formula, symmetry, theory, n-type Fermi surface complexity factor Nv*K* from HSE06, HSE06 electron effective mass along the lightest direction [m0], largest principal electron effective mass (HSE06) [m0], minimum vertical separation between the two lowest conduction bands near the CBM (HSE06) [eV], assured Fermi surface complexity factor for electrons from HSE06, assured electron density-of-states effective mass (HSE06) [m0]
Cd2GaF7, P21/c, HSE, 1, 0.42, 0.44, 1.58, 1, 0.43